1. monoclinic Cl6 Mg2 Ni1 [#12]: r²SCAN+U+rVV10 layer net moment 2 μB per formula unit, layer thickness between outermost nuclei 2.77 Å, layer strain when freed 0.0 %, layer spacing in the crystal 5.82 Å, shortest contact between layers 3.69 Å